According to PET-OMat-S (machine-learned potential), rhombohedral ordered Hg0.4Mg0.6S0.4Se0.6 (R3m) has a conventional cell volume (hexagonal axes) of 807.2 Å³ and a number of atoms in the cell of 30.
At the r²SCAN level, monoclinic W2Ti3O11Cl2 (P21) shows a cell volume V of 535.7 Å³ and a number of atoms in the cell of 36.
At the HSE06 level, tetragonal In2HgSiTe4 (I-42m) shows a volume of the unit cell of 506.1 Å³ and a number of atoms in the cell of 16.
According to r²SCAN+rVV10, triclinic Ag3CsBr6 (P1) has a unit cell volume of 295.0 Å³ and a number of atoms in the cell of 10.